1. quartz (SiO2) (space group P3221): DFT-PBEsol unit cell volume 115.7 Å³, number of atoms in the cell 9
2. CdInNO (space group Pmc21): SevenNet-l3i5 (machine-learned potential) unit cell volume 133.8 Å³, number of atoms in the cell 8
3. Hg3TeI (space group C2/m): vdW-DF-cx unit cell volume 654.4 Å³, number of atoms in the cell 20, volume per atom 32.72 Å³
4. Pt3Si (space group Pm-3m): rev-vdW-DF2 unit cell volume 59.20 Å³, number of formula units Z 1